According to r²SCAN+rVV10, ZnIn6Sb2 (P-62m, No. 189) has an interband contribution to ε_2 at 3 eV of 12 and an interband contribution to ε_2 at 5 eV of 2.5.